MgCaSrBa (P4mm)
functional: DFT-r2SCAN
Ba-site V<sub>zz</sub>: -3.46 ×10²¹ V/m²
quadrupole asymmetry parameter for barium: 0.00
absolute value of eQV_zz/h at the barium nucleus: 19.7 MHz
max. NQR freq. (Ba): 9.87 MHz
Sr-site V<sub>zz</sub>: 0.88 ×10²¹ V/m²
quadrupole asymmetry parameter for strontium: 0.00